Computed values

| Compound | Space group | System | Theory | Result |
|---|---|---|---|---|
| AgSrSCl | P4/nmm | +2.4% strain applied along the [001] axis | r2SCAN | static εr 37.4 |
| Au2CaF12 | C2 | - | r²SCAN + SOC | VB spin splitting 17 meV; α (VB spin splitting) 0.09 eV Å; spin-orbit-induced spin splitting in the conduction band 2 meV |
| Zn4Mg8Ba | I4/mmm | - | r2SCAN | mean Ba Bader volume 28.9 Å3; mean Mg Bader volume 11.3 Å3; mean Zn Bader volume 37.1 Å3 |
| ZrS2 | P63mc | (0001) biaxial strain, ε∥ = -4.5%, ε⊥ = 0 | BEEF-vdW | lowest zone-centre optic mode frequency (negative when imaginary) 16.16 cm^-1 |
| Al4NP2Sb | P-4m2 | - | BEEF-vdW | formation energy per atom -0.42 eV/atom |
| VHfO4 | C2/m | scandium atom occupying a vanadium lattice site (Sc_V), substituted fraction x = 1/6 | r²SCAN+D3(BJ) | net μ_spin per cell 4 μ_B; highest spin magnetic moment among all atomic sites 0.786 μ_B |
| AuPd2W | R-3m | - | r2SCAN | ρλ figure of merit along the worst transport axis 13.6 ×10⁻¹⁶ Ω m² |
| wurtzite GaN | P63mc | As on N's site next to a vacancy of N | r2SCAN | metastable (3+/2+) CTL above the VBM -0.10 eV; metastable (2+/+) CTL above the VBM -0.08 eV |
| Mg2CsI5 | C2 | - | PBEsol | calculated Eg (direct) 3.418 eV |
| MgK2Br6 | C2/m | - | r²SCAN+rVV10 | absorptance averaged over the solar spectrum in the opaque limit 64 %; width of the hyperbolic frequency range 3.33 eV; avg. Im ε_inter for λ from 800 to 2500 nm 0.16 |
| SmTe3 | Cmcm | - | r²SCAN+D4 | exfoliation energy 19.1 meV/Å² |
| MnMg2Se3 | Imm2 | at 2 GPa | PBEsol | net magnetization 0.83 Bohr magnetons per atom |